{"formula": "HfW2GeO8", "sg": "Immm", "xc": "SevenNet-l3i5 (machine-learned potential)", "remark": "doubtful: it relaxed to a cell whose proportions differ from the given one's by over 8%", "volume of the unit cell (Z = 2) [Å³]": 282.5}
{"formula": "orthorhombic In2B2AsP3", "sg": "Fmm2", "xc": "MACE-MPA-0 (machine-learned potential)", "remark": "doubtful: it relaxed to a cell whose proportions differ from the given one's by over 8%", "conventional cell volume [Å³]": 596.9, "number of atoms in the cell": 32}